DFT results

compound  symmetry  functional  DOS(EF) (with SOC) [per eV per atom]
Ga2Zn2Au2Mg  #12  DFT (r2SCAN)  0.21